Calculated properties

Task: estimate the r2SCAN result for tetragonal HgCuAgSiS4 [I-4, no. 82].
Answer: field gradient Vzz (Cu) -1.97 ×10²¹ V/m², field gradient's asymmetry (Cu) 0.00, quadrupole coupling size (Cu) 10.5 MHz and highest NQR line (Cu) 5.23 MHz

Q: What does r2SCAN give for orthorhombic Pt2Pd5Mo [Pbam, no. 55]?
A: The field gradient Vzz (Mo) is 4.42 ×10²¹ V/m², the field gradient's asymmetry (Mo) is 0.17, the quadrupole coupling size (Mo) is 2.35 MHz and the highest NQR line (Mo) is 0.701 MHz.

Task: estimate the r2SCAN result for triclinic potassium hydrogen selenite (KHSeO3) [P-1, no. 2].
Answer: field gradient Vzz (K) 0.80 ×10²¹ V/m², field gradient's asymmetry (K) 0.61, quadrupole coupling size (K) 1.17 MHz, highest NQR line (K) 0.621 MHz, field gradient Vzz (H) 2.86 ×10²¹ V/m² and field gradient's asymmetry (H) 0.13

Q: What does r2SCAN give for Tl3BiSc2S6 [C2/m]?
A: The field gradient Vzz (Bi) is -5.38 ×10²¹ V/m², the field gradient's asymmetry (Bi) is 0.35, the quadrupole coupling size (Bi) is 54.9 MHz, the highest NQR line (Bi) is 9.05 MHz, the field gradient Vzz (Sc) is 0.48 ×10²¹ V/m² and the field gradient's asymmetry (Sc) is 0.37.

Q: What does r2SCAN give for orthorhombic V3CaSb4 [Fmmm, no. 69]?
A: The field gradient Vzz (Ca) is -0.62 ×10²¹ V/m², the field gradient's asymmetry (Ca) is 0.31, the quadrupole coupling size (Ca) is 0.612 MHz and the highest NQR line (Ca) is 0.130 MHz.

Q: What does r2SCAN+U give for rhombohedral PuAg2NaCl6 [R-3, no. 148]?
A: The field gradient Vzz (Cl) is 4.62 ×10²¹ V/m², the field gradient's asymmetry (Cl) is 0.11, the quadrupole coupling size (Cl) is 9.12 MHz and the highest NQR line (Cl) is 4.57 MHz.

Q: What does r2SCAN give for Y4Si2O7S3 [I41/amd]?
A: The field gradient Vzz (Si) is 2.69 ×10²¹ V/m² and the field gradient's asymmetry (Si) is 1.

Q: What does r2SCAN give for SrPdPt2Ga2 [P-3m1]?
A: The field gradient Vzz (Ga) is 8.74 ×10²¹ V/m², the field gradient's asymmetry (Ga) is 0.00, the quadrupole coupling size (Ga) is 36.1 MHz and the highest NQR line (Ga) is 18.1 MHz.

Task: estimate the r2SCAN+rVV10 result for La4P3S [Cmmm].
Answer: field gradient Vzz (S) 0.54 ×10²¹ V/m², field gradient's asymmetry (S) 0.66, quadrupole coupling size (S) 0.909 MHz and highest NQR line (S) 0.487 MHz

Task: estimate the r2SCAN result for tetragonal Ag4ZrY [P4/mmm, no. 123].
Answer: field gradient Vzz (Y) 1.27 ×10²¹ V/m², field gradient's asymmetry (Y) 0.00, field gradient Vzz (Zr) 3.02 ×10²¹ V/m², field gradient's asymmetry (Zr) 0.00, quadrupole coupling size (Zr) 12.9 MHz and highest NQR line (Zr) 3.86 MHz

Q: What does r2SCAN+rVV10 give for tetragonal Cu2Bi2CaO4Se2 [I4/mmm, no. 139]?
A: The field gradient Vzz (O) is -8.21 ×10²¹ V/m², the field gradient's asymmetry (O) is 0.97, the quadrupole coupling size (O) is 5.08 MHz, the highest NQR line (O) is 1.35 MHz, the field gradient Vzz (Se) is -11.8 ×10²¹ V/m² and the field gradient's asymmetry (Se) is 0.00.

Task: estimate the r2SCAN result for tetragonal Sn2RhNiSr [P4/nmm, no. 129].
Answer: field gradient Vzz (Sr) -0.25 ×10²¹ V/m², field gradient's asymmetry (Sr) 0.00, quadrupole coupling size (Sr) 1.84 MHz, highest NQR line (Sr) 0.306 MHz, field gradient Vzz (Ni) -2.71 ×10²¹ V/m² and field gradient's asymmetry (Ni) 0.00

Q: What does r2SCAN give for rhombohedral Tl13Na3K8 [R-3m, no. 166]?
A: The field gradient Vzz (Na) is -1.26 ×10²¹ V/m², the field gradient's asymmetry (Na) is 0.36, the quadrupole coupling size (Na) is 3.16 MHz and the highest NQR line (Na) is 1.61 MHz.

Task: estimate the r2SCAN+rVV10 result for orthorhombic Cu2AgCsBr4 [I222, no. 23].
Answer: field gradient Vzz (Cs) 4.15 ×10²¹ V/m², field gradient's asymmetry (Cs) 0.17, quadrupole coupling size (Cs) 0.344 MHz, highest NQR line (Cs) 0.074 MHz, field gradient Vzz (Ag) -1.78 ×10²¹ V/m² and field gradient's asymmetry (Ag) 0.36

Q: What does r2SCAN+rVV10 give for orthorhombic TiTeSe4 [Imma, no. 74]?
A: The field gradient Vzz (Ti) is 1.00 ×10²¹ V/m², the field gradient's asymmetry (Ti) is 0.17, the quadrupole coupling size (Ti) is 5.99 MHz, the highest NQR line (Ti) is 1.28 MHz, the field gradient Vzz (Te) is -5.96 ×10²¹ V/m² and the field gradient's asymmetry (Te) is 0.45.

Q: What does r2SCAN give for tetragonal GaZn2CoCa [P4/mmm, no. 123]?
A: The field gradient Vzz (Ga) is -17.2 ×10²¹ V/m², the field gradient's asymmetry (Ga) is 0.00, the quadrupole coupling size (Ga) is 71.3 MHz and the highest NQR line (Ga) is 35.7 MHz.

Q: What does r2SCAN+rVV10 give for Rb2PoS3 [P21/c]?
A: The field gradient Vzz (Po) is -49.9 ×10²¹ V/m² and the field gradient's asymmetry (Po) is 0.06.

Task: estimate the r2SCAN result for orthorhombic AuPd3B [Amm2, no. 38].
Answer: field gradient Vzz (B) -0.23 ×10²¹ V/m², field gradient's asymmetry (B) 0.63, quadrupole coupling size (B) 0.222 MHz and highest NQR line (B) 0.118 MHz

Task: estimate the r2SCAN result for triclinic Ta2InBiO8 [P-1, no. 2].
Answer: field gradient Vzz (Bi) -21.5 ×10²¹ V/m², field gradient's asymmetry (Bi) 0.95, quadrupole coupling size (Bi) 219 MHz, highest NQR line (Bi) 33.8 MHz, field gradient Vzz (In) 6.13 ×10²¹ V/m² and field gradient's asymmetry (In) 0.95

Q: What does r2SCAN give for rhombohedral Zn12Cu5La2 [R-3m, no. 166]?
A: The field gradient Vzz (La) is -0.44 ×10²¹ V/m², the field gradient's asymmetry (La) is 0.00, the quadrupole coupling size (La) is 2.22 MHz and the highest NQR line (La) is 0.475 MHz.

Task: estimate the r2SCAN result for Sr2CaPd7B2 [R-3m].
Answer: field gradient Vzz (Sr) -1.65 ×10²¹ V/m², field gradient's asymmetry (Sr) 0.00, quadrupole coupling size (Sr) 12.2 MHz, highest NQR line (Sr) 2.03 MHz, field gradient Vzz (Ca) 4.00 ×10²¹ V/m² and field gradient's asymmetry (Ca) 0.00

Q: What does r2SCAN give for K3Sc3HfS8 [R-3m]?
A: The field gradient Vzz (K) is -2.60 ×10²¹ V/m², the field gradient's asymmetry (K) is 0.49, the quadrupole coupling size (K) is 3.79 MHz, the highest NQR line (K) is 1.97 MHz, the field gradient Vzz (Sc) is -0.45 ×10²¹ V/m² and the field gradient's asymmetry (Sc) is 0.90.

Task: estimate the r2SCAN+U result for RbCr4O8 [I4/m].
Answer: field gradient Vzz (Rb) 5.39 ×10²¹ V/m², field gradient's asymmetry (Rb) 0.00, quadrupole coupling size (Rb) 17.4 MHz, highest NQR line (Rb) 8.69 MHz, field gradient Vzz (Cr) -4.14 ×10²¹ V/m² and field gradient's asymmetry (Cr) 0.98

Q: What does r2SCAN give for tetragonal Mg2CaAsN [P4/mmm, no. 123]?
A: The field gradient Vzz (N) is -3.93 ×10²¹ V/m², the field gradient's asymmetry (N) is 0.00, the quadrupole coupling size (N) is 1.94 MHz and the highest NQR line (N) is 1.46 MHz.

Q: What does r2SCAN give for sarcopside-type magnesium phosphate?
A: The field gradient Vzz (P) is 1.71 ×10²¹ V/m² and the field gradient's asymmetry (P) is 0.69.

Q: What does r2SCAN+rVV10 give for monoclinic InIBr [C2, no. 5]?
A: The field gradient Vzz (I) is 56.4 ×10²¹ V/m², the field gradient's asymmetry (I) is 0.42, the quadrupole coupling size (I) is 938 MHz, the highest NQR line (I) is 272 MHz, the field gradient Vzz (Br) is 32.5 ×10²¹ V/m² and the field gradient's asymmetry (Br) is 0.46.

Task: estimate the r2SCAN+rVV10 result for C9H13NO4 [P21].
Answer: field gradient Vzz (N) 10.2 ×10²¹ V/m², field gradient's asymmetry (N) 0.83, quadrupole coupling size (N) 5.03 MHz and highest NQR line (N) 4.82 MHz

Task: estimate the r2SCAN result for tetragonal OsThSi3 [I4mm, no. 107].
Answer: field gradient Vzz (Th) 6.03 ×10²¹ V/m², field gradient's asymmetry (Th) 0.00, quadrupole coupling size (Th) 454 MHz and highest NQR line (Th) 136 MHz

Q: What does r2SCAN+U give for CuFeAlO4 [P4122]?
A: The field gradient Vzz (Cu) is -24.7 ×10²¹ V/m², the field gradient's asymmetry (Cu) is 0.00, the quadrupole coupling size (Cu) is 131 MHz, the highest NQR line (Cu) is 65.7 MHz, the field gradient Vzz (Fe) is 3.57 ×10²¹ V/m² and the field gradient's asymmetry (Fe) is 0.69.

Task: estimate the r2SCAN result for cubic Sn4Cu3O12 [Im-3, no. 204].
Answer: field gradient Vzz (Cu) -11.8 ×10²¹ V/m², field gradient's asymmetry (Cu) 0.04, quadrupole coupling size (Cu) 62.5 MHz, highest NQR line (Cu) 31.3 MHz, field gradient Vzz (Sn) 2.56 ×10²¹ V/m² and field gradient's asymmetry (Sn) 0.00

Q: What does r2SCAN+U give for orthorhombic Fe2HoBaO5 [Pmma, no. 51]?
A: The field gradient Vzz (Ba) is 8.20 ×10²¹ V/m², the field gradient's asymmetry (Ba) is 0.23, the quadrupole coupling size (Ba) is 46.8 MHz and the highest NQR line (Ba) is 23.6 MHz.

Task: estimate the r2SCAN result for Mg2ZnN2 [I4/mmm].
Answer: field gradient Vzz (Mg) 2.00 ×10²¹ V/m², field gradient's asymmetry (Mg) 0.00, quadrupole coupling size (Mg) 9.61 MHz, highest NQR line (Mg) 2.88 MHz, field gradient Vzz (Zn) -22.9 ×10²¹ V/m² and field gradient's asymmetry (Zn) 0.00